Simulation summary

[r2SCAN+rVV10] 4Hb-TaSe2 [No. 194]: interlayer sliding barrier = 2.35 meV/Å², sliding barrier ΔE_slide (larger value if there are two inequivalent gaps) = 2.35 meV/Å²
[r²SCAN] La3MgAlS7 [P63], at 300 K: a-axis lattice thermal conductivity of a single 100 nm grain = 1.1 W m-1 K-1, single-grain lattice thermal conductivity κ_l (b axis, 100 nm grain) = 1.1 W m-1 K-1, phonon thermal conductivity in the c direction inside one 100 nm grain = 2.0 W m-1 K-1
[r²SCAN] Ca6ZnGa [I4/mmm]: per-atom electron population of the occupied Zn(3d) states = 10, zinc 3d band centre (filled states only, Fermi level at zero) = -7.25 eV, per-atom electron population of the occupied Ga(4s) states = 1.7, gallium 4s band centre (filled states only, Fermi level at zero) = -5.75 eV, per-atom electron population of the occupied Ga(4p) states = 3.6, gallium 4p band centre (filled states only, Fermi level at zero) = -1.19 eV
[r2SCAN+rVV10] orthorhombic Ca3SiO(001)/tetragonal MnF2(100) interface: work of separation = 1.39 J m-2, shortest interfacial contact distance = 2.17 Å, interface dipole barrier = -2.40 eV
[HSE] NbCdGa2 [P4/mmm], on the lattice of HfCdGa2: lowest optical phonon frequency at Γ (imaginary shown as negative) = 100.7 1/cm
[GGA-PBEsol] Ge3SeTe2 [No. 156], +2.4% (0001) biaxial strain, out-of-plane dimension fixed (remark: without LO-TO splitting): highest optical phonon frequency at Γ = 173 1/cm
[r2SCAN+rVV10] delafossite PtCoO2(0001)/benitoite-type BaTiSi3O9(11-20) interface: shortest interfacial contact distance = 1.97 Å
[r²SCAN] La3Ga5O12 [Ia-3d]: volumetric mass density = 6.26 g/cm³, E_hull (compound itself excluded from the hull) = -1 meV/atom, cohesive energy of the solid = 5.75 eV per atom